Computed values

La-Ga-Al compound La₃Ga₃Al (No. 12) / r²SCAN / lanthanum 5d density of states at the Fermi energy per eV per lanthanum atom: 0.79 / lanthanum 4f density of states at the Fermi energy per eV per lanthanum atom: 0.068 / gallium 4s density of states at the Fermi energy per eV per gallium atom: 0.021 / gallium 4p density of states at the Fermi energy per eV per gallium atom: 0.31 / aluminum 3p density of states at the Fermi energy per eV per aluminum atom: 0.15
La-Y-Al compound LaYAl (No. 187) / r²SCAN / lanthanum 5d density of states at the Fermi energy per eV per lanthanum atom: 1.06 / lanthanum 4f density of states at the Fermi energy per eV per lanthanum atom: 0.14 / yttrium 4d density of states at the Fermi energy per eV per yttrium atom: 0.94 / aluminum 3p density of states at the Fermi energy per eV per aluminum atom: 0.48
Ca-Ir-Ga compound Ca₈Ir₂Ga (No. 12) / r²SCAN / calcium 3d density of states at the Fermi energy per eV per calcium atom: 0.55 / iridium 5d density of states at the Fermi energy per eV per iridium atom: 0.24 / gallium 4s density of states at the Fermi energy per eV per gallium atom: 0.023 / gallium 4p density of states at the Fermi energy per eV per gallium atom: 1.64
C14 PrOs₂ / r²SCAN / praseodymium 5d density of states at the Fermi energy per eV per praseodymium atom: 0.38 / osmium 5d density of states at the Fermi energy per eV per osmium atom: 1.16
scandium zirconium tin carbide ScZr₂SnC (No. 123) / r²SCAN / scandium 3d density of states at the Fermi energy per eV per scandium atom: 0.65 / zirconium 4d density of states at the Fermi energy per eV per zirconium atom: 1.00 / tin 5s density of states at the Fermi energy per eV per tin atom: 0.028 / tin 5p density of states at the Fermi energy per eV per tin atom: 0.13 / carbon 2p density of states at the Fermi energy per eV per carbon atom: 0.087
LuSi (Cmcm) / r²SCAN / lutetium 5d density of states at the Fermi energy per eV per lutetium atom: 0.63 / lutetium 4f density of states at the Fermi energy per eV per lutetium atom: 0.003 / silicon 3p density of states at the Fermi energy per eV per silicon atom: 0.15
La₄SbP₃ (No. 47) / r²SCAN+rVV10 / lanthanum 5d density of states at the Fermi energy per eV per lanthanum atom: 0.027 / lanthanum 4f density of states at the Fermi energy per eV per lanthanum atom: 0.009 / antimony 5s density of states at the Fermi energy per eV per antimony atom: 0.00 / antimony 5p density of states at the Fermi energy per eV per antimony atom: 0.075 / phosphorus 3p density of states at the Fermi energy per eV per phosphorus atom: 0.030
Ca3LaSe4 (I4/mmm) / r²SCAN+rVV10 / calcium 3d density of states at the Fermi energy per eV per calcium atom: 0.27 / lanthanum 5d density of states at the Fermi energy per eV per lanthanum atom: 0.88 / lanthanum 4f density of states at the Fermi energy per eV per lanthanum atom: 0.11 / selenium 4p density of states at the Fermi energy per eV per selenium atom: 0.028
Nb₂CSe₂ (No. 166) / r²SCAN+rVV10 / niobium 4d density of states at the Fermi energy per eV per niobium atom: 0.31 / carbon 2p density of states at the Fermi energy per eV per carbon atom: 0.066 / selenium 4p density of states at the Fermi energy per eV per selenium atom: 0.15
La-Zn-In compound La₂ZnIn₂ (No. 12) / r²SCAN / lanthanum 5d density of states at the Fermi energy per eV per lanthanum atom: 0.76 / lanthanum 4f density of states at the Fermi energy per eV per lanthanum atom: 0.063 / zinc 3d density of states at the Fermi energy per eV per zinc atom: 0.009 / indium 5s density of states at the Fermi energy per eV per indium atom: 0.016 / indium 5p density of states at the Fermi energy per eV per indium atom: 0.31
calcium beryllium osmium oxide CaBeOsO₅ (No. 15) / r²SCAN / calcium 3d density of states at the Fermi energy per eV per calcium atom: 0.022 / osmium 5d density of states at the Fermi energy per eV per osmium atom: 0.85 / oxygen 2p density of states at the Fermi energy per eV per oxygen atom: 0.17
Hf-Co compound HfCo (No. 63) / r²SCAN / hafnium 5d density of states at the Fermi energy per eV per hafnium atom: 0.32 / cobalt 3d density of states at the Fermi energy per eV per cobalt atom: 0.19
La-Mg-Ru compound La₂Mg₂Ru (No. 139) / r²SCAN / lanthanum 5d density of states at the Fermi energy per eV per lanthanum atom: 0.85 / lanthanum 4f density of states at the Fermi energy per eV per lanthanum atom: 0.10 / ruthenium 4d density of states at the Fermi energy per eV per ruthenium atom: 0.49
Pd-Pt-Cu compound PdPt₂Cu₅ (No. 139) / r²SCAN / palladium 4d density of states at the Fermi energy per eV per palladium atom: 0.17 / platinum 5d density of states at the Fermi energy per eV per platinum atom: 0.32 / copper 3d density of states at the Fermi energy per eV per copper atom: 0.14
La-Ni-Pd-Ga compound La₂Ni₄PdGa₃ (No. 115) / r²SCAN / lanthanum 5d density of states at the Fermi energy per eV per lanthanum atom: 0.66 / lanthanum 4f density of states at the Fermi energy per eV per lanthanum atom: 0.084 / nickel 3d density of states at the Fermi energy per eV per nickel atom: 0.62 / palladium 4d density of states at the Fermi energy per eV per palladium atom: 0.32 / gallium 4s density of states at the Fermi energy per eV per gallium atom: 0.074 / gallium 4p density of states at the Fermi energy per eV per gallium atom: 0.54
yttrium nickel silicide YNi₂Si₃ (No. 139) / r²SCAN / yttrium 4d density of states at the Fermi energy per eV per yttrium atom: 0.61 / nickel 3d density of states at the Fermi energy per eV per nickel atom: 0.53 / silicon 3p density of states at the Fermi energy per eV per silicon atom: 0.28
Nb₃C₂S (No. 194) / r²SCAN / niobium 4d density of states at the Fermi energy per eV per niobium atom: 0.60 / carbon 2p density of states at the Fermi energy per eV per carbon atom: 0.082 / sulfur 3p density of states at the Fermi energy per eV per sulfur atom: 0.12
Ba-Mg-Sn compound BaMg₃Sn₂ (No. 12) / r²SCAN / barium 5d density of states at the Fermi energy per eV per barium atom: 0.22 / tin 5s density of states at the Fermi energy per eV per tin atom: 0.032 / tin 5p density of states at the Fermi energy per eV per tin atom: 0.26
Mn-Ag-Au compound MnAgAu₆ (No. 38) / r²SCAN / manganese 3d density of states at the Fermi energy per eV per manganese atom: 0.30 / silver 4d density of states at the Fermi energy per eV per silver atom: 0.051 / gold 5d density of states at the Fermi energy per eV per gold atom: 0.089
cesium mercury manganese iodide CsHg₂MnI₈ (No. 2) / r²SCAN+U+rVV10 / mercury 5d density of states at the Fermi energy per eV per mercury atom: 0.037 / manganese 3d density of states at the Fermi energy per eV per manganese atom: 0.44 / iodine 5p density of states at the Fermi energy per eV per iodine atom: 0.75
SrPtAl11 (C2/m) / r²SCAN / strontium 4d density of states at the Fermi energy per eV per strontium atom: 0.30 / platinum 5d density of states at the Fermi energy per eV per platinum atom: 0.21 / aluminum 3p density of states at the Fermi energy per eV per aluminum atom: 0.23
G-phase Hf₆Co₁₆Si₇ / r²SCAN / hafnium 5d density of states at the Fermi energy per eV per hafnium atom: 0.32 / cobalt 3d density of states at the Fermi energy per eV per cobalt atom: 0.42 / silicon 3p density of states at the Fermi energy per eV per silicon atom: 0.17
Rh-Pd-Al compound RhPd₂Al₃ (No. 164) / r²SCAN / rhodium 4d density of states at the Fermi energy per eV per rhodium atom: 0.68 / palladium 4d density of states at the Fermi energy per eV per palladium atom: 0.28 / aluminum 3p density of states at the Fermi energy per eV per aluminum atom: 0.31
yttrium palladium phosphide YPd₃P₂ (No. 12) / r²SCAN / yttrium 4d density of states at the Fermi energy per eV per yttrium atom: 0.36 / palladium 4d density of states at the Fermi energy per eV per palladium atom: 0.27 / phosphorus 3p density of states at the Fermi energy per eV per phosphorus atom: 0.34